[r²SCAN with spin–orbit coupling] Sr2CdTeO6 (space group P21/c), holes: Seebeck coefficient at 600 K (doping 1e+18 per cm³) = 809 μV/K, Seebeck coefficient at 600 K (doping 1e+19 per cm³) = 611 μV/K, Seebeck coefficient at 600 K (doping 1e+20 per cm³) = 413 μV/K, Seebeck coefficient at 600 K (doping 1e+21 per cm³) = 221 μV/K
[HSE06 with spin–orbit coupling] NASICON-type AgSn2(PO4)3, conduction-band electrons: Seebeck coefficient at 600 K (doping 1e+18 per cm³) = -470 μV/K, Seebeck coefficient at 600 K (doping 1e+19 per cm³) = -275 μV/K, Seebeck coefficient at 600 K (doping 1e+20 per cm³) = -107 μV/K
[HSE06 with spin–orbit coupling] RbCu2TaTe4 (space group No. 40), conduction-band electrons: Seebeck coefficient at 600 K (doping 1e+18 per cm³) = -718 μV/K, Seebeck coefficient at 600 K (doping 1e+19 per cm³) = -520 μV/K, Seebeck coefficient at 600 K (doping 1e+20 per cm³) = -325 μV/K, Seebeck coefficient at 600 K (doping 1e+21 per cm³) = -138 μV/K
[HSE06 with spin–orbit coupling] Lu2O2S (space group P-3m1), electrons: Seebeck coefficient at 600 K (doping 1e+18 per cm³) = -565 μV/K, Seebeck coefficient at 600 K (doping 1e+19 per cm³) = -371 μV/K, Seebeck coefficient at 600 K (doping 1e+20 per cm³) = -201 μV/K, Seebeck coefficient at 600 K (doping 1e+21 per cm³) = -79 μV/K
[r²SCAN with spin–orbit coupling] Ag2Se (space group P212121), electrons (remark: The undoped crystal's own electrons and holes change the coefficient by 10 μV/K or more up to 10¹⁹ per cm³ at 300 K, up to 10¹⁹ at 600 K and up to 10²⁰ at 900 K, and the second set's often at heavier doping and lower temperature too. Those values hang on the overlap, and on giving electrons and holes the same relaxation time. r2SCAN can close a real gap. HSE06 gives these bands no gap): Seebeck coefficient at 600 K (doping 1e+18 per cm³) = -36 μV/K, Seebeck coefficient at 600 K (doping 1e+19 per cm³) = -45 μV/K, Seebeck coefficient at 600 K (doping 1e+20 per cm³) = -51 μV/K
[r²SCAN with spin–orbit coupling] SrCuTeF (space group P4/nmm), holes: Seebeck coefficient at 600 K (doping 1e+18 per cm³) = 592 μV/K, Seebeck coefficient at 600 K (doping 1e+19 per cm³) = 395 μV/K, Seebeck coefficient at 600 K (doping 1e+20 per cm³) = 208 μV/K, Seebeck coefficient at 600 K (doping 1e+21 per cm³) = 89 μV/K
[HSE06 with spin–orbit coupling] Ba4SrAu2O8 (space group No. 139), conduction-band electrons: Seebeck coefficient at 600 K (doping 1e+18 per cm³) = -567 μV/K, Seebeck coefficient at 600 K (doping 1e+19 per cm³) = -370 μV/K, Seebeck coefficient at 600 K (doping 1e+20 per cm³) = -186 μV/K, Seebeck coefficient at 600 K (doping 1e+21 per cm³) = -67 μV/K
[HSE06 with spin–orbit coupling] half-Heusler LuNiBi, conduction-band electrons: Seebeck coefficient at 600 K (doping 1e+18 per cm³) = -23 μV/K, Seebeck coefficient at 600 K (doping 1e+19 per cm³) = -62 μV/K, Seebeck coefficient at 600 K (doping 1e+20 per cm³) = -206 μV/K, Seebeck coefficient at 600 K (doping 1e+21 per cm³) = -84 μV/K
[HSE06 hybrid DFT] β-PrZnPO, hole carriers: Seebeck coefficient at 600 K (doping 1e+18 per cm³) = 598 μV/K, Seebeck coefficient at 600 K (doping 1e+19 per cm³) = 400 μV/K, Seebeck coefficient at 600 K (doping 1e+20 per cm³) = 205 μV/K, Seebeck coefficient at 600 K (doping 1e+21 per cm³) = 43 μV/K
[HSE06 with spin–orbit coupling] MgGa2SiAs4 (space group No. 121), conduction-band electrons: Seebeck coefficient at 600 K (doping 1e+18 per cm³) = -437 μV/K, Seebeck coefficient at 600 K (doping 1e+19 per cm³) = -249 μV/K, Seebeck coefficient at 600 K (doping 1e+20 per cm³) = -103 μV/K
[r²SCAN with spin–orbit coupling] zircon-type scandium orthovanadate (space group No. 141), conduction-band electrons: Seebeck coefficient at 600 K (doping 1e+18 per cm³) = -601 μV/K, Seebeck coefficient at 600 K (doping 1e+19 per cm³) = -403 μV/K, Seebeck coefficient at 600 K (doping 1e+20 per cm³) = -213 μV/K, Seebeck coefficient at 600 K (doping 1e+21 per cm³) = -70 μV/K
[HSE06 with spin–orbit coupling] calcium pyrovanadate (space group No. 2), conduction-band electrons (remark: The electrons are so heavy that they may hop rather than move in bands, which the calculation assumes): Seebeck coefficient at 600 K (doping 1e+18 per cm³) = -871 μV/K, Seebeck coefficient at 600 K (doping 1e+19 per cm³) = -672 μV/K, Seebeck coefficient at 600 K (doping 1e+20 per cm³) = -474 μV/K, Seebeck coefficient at 600 K (doping 1e+21 per cm³) = -275 μV/K